First-principles data

Formula & Space group & Case & Functional & Remark & Result \\
\hline
In5I5Br & C2/m & - & r²SCAN+rVV10 & - & heat of formation -0.5 eV per atom \\
TaRh3Zn2 & P4/mmm & - & r²SCAN & - & calculated band gap 0.0 eV \\
SrAgHg2F8 & I-4m2 & - & HSE06 & - & largest absolute integrated magnetization in any Ag atomic sphere 0.69 μ_B \\
C2HCl5 & P21/c & - & HSE06 & - & calculated band gap 6.2 eV \\
MgHg3Te4 & P-43m & magnesium vacancy defect, in the growth environment that most promotes this defect & r²SCAN+rVV10 with HSE06 band edges & further charges may be stable & midgap formation energy 1.09 eV \\
K2CuBr2Cl2 & Fmmm & - & r²SCAN+rVV10 & - & calculated band gap 1.0 eV \\
CoGaTeO6 & C2/c & - & r²SCAN+U & - & mean atomic volume 10 Å³/atom \\
LiLa2VO6 & P-1 & evaluated at temperature T = 600 K & r²SCAN & - & Λ_median of heat-carrying phonons 7.5 nm; thermal-conductivity-weighted median phonon group velocity 2.7 km/s; median relaxation time of heat-carrying phonons 2.9 ps \\
monoclinic FePO4 & P21/c & - & r²SCAN+U & - & Pugh's ratio B/G 1.90; longitudinal wave speed cL 5.76 km/s; transverse elastic wave velocity vt 3.20 km/s; mean sound velocity vm 3.57 km/s; T_Debye 442 K; glass limit of κ_lat 1.2 W/m-K \\
Ba3As2O8 & R-3m & hydrogen substituting for oxygen (2-fold site), sublattice concentration 1/16 & HSE06 & doubtful: differences from other cells or methods may come from unequal k-meshes, smearings or other settings & maximum spin magnetic moment on a single atom 0.188 μ_B \\
Y5Ir4Ge10 & P4/mbm & - & r²SCAN & - & partial DOS of Y 4d states at EF per eV and Y atom 0.41; partial DOS of Ir 5d states at EF per eV and Ir atom 0.37; partial DOS of Ge 4s states at EF per eV and Ge atom 0.027; partial DOS of Ge 4p states at EF per eV and Ge atom 0.23 \\
Ni3OF5 & P1 & - & HSE06 & - & calculated band gap 2.8 eV \\